With DFT-r2SCAN, we obtain for HfF4 in C2/c (temperature: 300) a lattice thermal conductivity along the most conductive direction at room temperature (BTE, r2SCAN) of 3.12 W/mK, an average LTC at room temperature excluding isotope scattering, from r2SCAN Boltzmann transport calculations of 2.66 W/mK, a 4-phonon to total scattering rate ratio for heat-carrying modes (phonon BTE, r2SCAN, 300 K) of 11 % and a phonon mean free path at 50% cumulative lattice thermal conductivity at room temperature (BTE, r2SCAN) of 31.7 nm.